DFT results

Task: estimate the r²SCAN result for IrCu4Zn5 [P4/mmm, #123].
Answer: R at λ = 450 nm 54 %, R at λ = 550 nm 61 %, R at λ = 633 nm 74 % and R at λ = 650 nm 76 %

Task: estimate the r²SCAN result for Sr3Ag4Zn2 [C2/m, #12].
Answer: R at λ = 450 nm 69 %, R at λ = 550 nm 66 %, R at λ = 633 nm 63 % and R at λ = 650 nm 63 %

Task: estimate the r²SCAN result for La2Rh3Cu7 [P2/m, #10].
Answer: R at λ = 450 nm 55 %, R at λ = 550 nm 61 %, R at λ = 633 nm 63 % and R at λ = 650 nm 63 %

Q: What does r²SCAN give for ordered Ba0.5Ca0.5Ag5 [Pmmm, #47]?
A: The R at λ = 450 nm is 69 %, the R at λ = 550 nm is 77 %, the R at λ = 633 nm is 79 % and the R at λ = 650 nm is 80 %.